Simulation summary

r2SCAN predicts that a (010)-oriented surface of Hf3TiN2 in Amm2 (terminated by Hf over HfTiN2) has a surface energy σ of 2.51 J m⁻².

r2SCAN predicts that a (101)-oriented surface of AgCuAl2Te4 in I-4 has a surface energy σ of 0.36 J m⁻².